First-principles data

r²SCAN predicts that neodymium phosphate (C222, no. 21) has a volume of the unit cell (Z = 10) of 871.8 Å³ and a volume per atom of 14.53 Å³.
r²SCAN predicts that GdUPt2 (Amm2, no. 38) has a unit-cell volume of 181.5 Å³, a number of formula units Z of 2 and a volume per atom of 22.69 Å³.
RPBE predicts that open-framework silicon (Si24) (Cmcm, no. 63) has a conventional cell volume of 539.2 Å³ and a number of atoms in the cell of 24.
vdW-DF2 gives Heusler Co2TiSi a conventional cell volume (16 atoms) of 200.8 Å³.
r²SCAN predicts that MgSc2ZrN4 (P4/mmm, no. 123) has a unit cell volume of 91.52 Å³ and a number of atoms in the cell of 8.
MACE-MPA-0 (machine-learned potential) predicts that hcp Sn (P63/mmc) has a volume of the unit cell (2 atoms) of 54.95 Å³.
r²SCAN gives Rh2CrSn (P4/mmm, no. 123) a unit cell volume (Z = 1) of 61.32 Å³.
r²SCAN gives Sn2GeSi9 (P3m1, no. 156) a volume of the conventional unit cell (12 atoms) of 270.0 Å³.
r2SCAN+U predicts that Cu2MnSnO4 (P2/m, no. 10) has a volume of the unit cell of 104.3 Å³ and a number of atoms in the cell of 8.
PBE+D2 predicts that wurtzite InP (P63mc) has a unit-cell volume (4 atoms) of 99.58 Å³.
PBEsol+D3(BJ)-ATM gives Hf3SnO8 (P2) a cell volume V (12 atoms) of 143.0 Å³ and a volume per atom of 11.92 Å³.
LDA predicts that monoclinic lithium zirconate (C2/c, no. 15) has a unit-cell volume of 233.0 Å³ and a number of atoms in the cell of 24.
r²SCAN gives titanium(III) oxyfluoride (Pmn21, no. 31) a volume of the conventional unit cell (Z = 2) of 69.48 Å³.
LAK gives Zr2N (Pnnm, no. 58) a cell volume V of 100.0 Å³ and a number of atoms in the cell of 6.
PBEsol gives double perovskite Ba2NiMoO6 (Fm-3m, no. 225) a unit cell volume of 510.8 Å³ and a number of formula units Z of 4.
PBEsol gives Y2Al3N5 (R-3m, no. 166) a volume of the unit cell (hexagonal axes) of 320.4 Å³ and a number of atoms in the cell of 30.
GFN1-xTB (tight binding) predicts that GeSi7 (Cm, no. 8) has a unit-cell volume of 356.3 Å³, a number of atoms in the cell of 16 and a volume per atom of 22.27 Å³.
r²SCAN gives VMo2B4 (Immm, no. 71) a unit cell volume of 129.4 Å³, a number of atoms in the cell of 14 and a volume per atom of 9.240 Å³.
r2SCAN+SOC gives HfZrC (Pmn21, no. 31) a unit cell volume of 100.5 Å³ and a number of atoms in the cell of 6.
r²SCAN gives Ba2MgBi2 (Ibam) a volume of the unit cell (20 atoms) of 795.1 Å³.
PBE+U gives PbCd2V2O8 (R-3m, no. 166) a unit cell volume (hexagonal axes, 39 atoms) of 538.6 Å³ and a volume per atom of 13.81 Å³.
r²SCAN predicts that CuPt-ordered InAlP2 (R3m, no. 160) has a volume of the unit cell (hexagonal axes) of 275.7 Å³ and a number of atoms in the cell of 12.
LDA predicts that MgZnO2 (P4/mmm, no. 123) has a unit cell volume of 37.00 Å³ and a number of atoms in the cell of 4.
HSEsol gives Ag3ScSb2S6 (R-3, no. 148) a unit cell volume (hexagonal axes, 36 atoms) of 899.6 Å³ and a volume per atom of 24.99 Å³.
PET-OMat-S (machine-learned potential) predicts that CrWB2 (Amm2, no. 38) has a conventional cell volume of 76.18 Å³, a number of formula units Z of 2 and a volume per atom of 9.523 Å³.
r²SCAN predicts that LiBeAs (F-43m) has a unit cell volume of 171.8 Å³ and a number of atoms in the cell of 12.
r2SCANh gives Na2Ba4V2O9(O2) (P-1, no. 2) a volume of the unit cell of 315.0 Å³, a number of formula units Z of 1 and a volume per atom of 16.58 Å³.
r²SCAN predicts that antifluorite magnesium silicide has a unit cell volume of 254.6 Å³ and a number of formula units Z of 4.
rev-vdW-DF2 predicts that Sc2STe2 (R-3m, no. 166) has a unit-cell volume (hexagonal axes) of 378.7 Å³, a number of atoms in the cell of 15 and a volume per atom of 25.24 Å³.
r2SCAN+rVV10 predicts that CaZnTeS (R3m, no. 160) has a volume of the conventional unit cell (hexagonal axes) of 357.7 Å³ and a number of formula units Z of 3.
r²SCAN predicts that In5P2As2Sb (I-4m2, no. 119) has a conventional cell volume of 572.0 Å³ and a number of formula units Z of 2.
r2SCANh predicts that Ga24ZrSi5O48 (P2/m) has a cell volume of 825.2 Å³ and a number of formula units Z of 1.